Computed values

Formula & Space group & Method & Result & experiment \\
\hline
C$_{6}$H$_{3}$FeN$_{2}$O$_{5}$ & C2/c, #15 & r²SCAN+rVV10 & energy above the ground-state hull 195 meV/atom; energy of cohesion 5.44 eV atom⁻¹; density ρ 2.33 g/cm^3 & - \\
Cs$_{3}$HSe$_{2}$O$_{8}$ phase III & - & DFT (r2SCAN) & energy above the ground-state hull 0.0 meV/atom; energy of cohesion 3.68 eV atom⁻¹; density ρ 4.16 g/cm^3 & - \\
Tl$_{2}$MnSiSe$_{4}$ & I$\bar{4}$2m, #121 & r²SCAN+rVV10 & energy above the ground-state hull 0.0 meV/atom; energy of cohesion 3.62 eV atom⁻¹; density ρ 6.46 g/cm^3; ΔE$_{f}$ with SOC -0.608 eV atom⁻¹ & - \\
CsTe$_{4}$ & P2$_{1}$/c, #14 & r²SCAN+rVV10 & energy above the ground-state hull 0.0 meV/atom; energy of cohesion 2.64 eV atom⁻¹; density ρ 5.27 g/cm^3; ΔE$_{f}$ with SOC -0.477 eV atom⁻¹ & - \\
TaO(AsO4) & P4/n & DFT (r2SCAN) & energy above the ground-state hull 15 meV/atom; energy of cohesion 5.79 eV atom⁻¹; density ρ 6.43 g/cm^3; ΔE$_{f}$ with SOC -2.208 eV atom⁻¹ & - \\
CsCa$_{2}$Br$_{5}$ & Immm, #71 & r²SCAN+rVV10 & energy above the ground-state hull 24 meV/atom; energy of cohesion 3.83 eV atom⁻¹; density ρ 3.96 g/cm^3 & - \\
FrPu$_{2}$Cl$_{7}$ & Cmmm, #65 & r²SCAN+rVV10 & energy above the ground-state hull 25 meV/atom; density ρ 4.85 g/cm^3; ΔE$_{f}$ with SOC -2.433 eV atom⁻¹ & - \\
Cs2CePu2Se6 & C2/m & r²SCAN+rVV10 & energy above the ground-state hull 19 meV/atom; energy of cohesion 4.52 eV atom⁻¹; density ρ 5.74 g/cm^3; ΔE$_{f}$ with SOC -1.840 eV atom⁻¹ & - \\
C$_{6}$H$_{18}$I$_{2}$N$_{2}$ & P2$_{1}$/c, #14 & r²SCAN+rVV10 & energy above the ground-state hull 54 meV/atom; energy of cohesion 3.87 eV atom⁻¹; density ρ 2.11 g/cm^3; ΔE$_{f}$ with SOC -0.273 eV atom⁻¹ & - \\
SrAl4O7 & C2/c & DFT (r2SCAN) & energy above the ground-state hull 13 meV/atom; energy of cohesion 6.32 eV atom⁻¹; density ρ 3.25 g/cm^3 & SrAl4O7 (β, orthorhombic, Cmme): density 4.84 g/cm³ (single crystal, X-ray density, phase prepared at high pressure) \\
CsBeCrS$_{3}$ & Cmcm, #63 & DFT (r2SCAN) & energy above the ground-state hull 0.0 meV/atom; energy of cohesion 4.05 eV atom⁻¹; density ρ 3.67 g/cm^3 & - \\
K$_{2}$TlF$_{3}$ & C2/m, #12 & DFT (r2SCAN) & energy above the ground-state hull 19 meV/atom; energy of cohesion 3.63 eV atom⁻¹; density ρ 4.77 g/cm^3; ΔE$_{f}$ with SOC -2.531 eV atom⁻¹ & - \\